DFT results

When ZrO2 (zirconia) (space group Pbca, #61) is calculated with r²SCAN, the total spin moment is 0.00 μB per formula unit.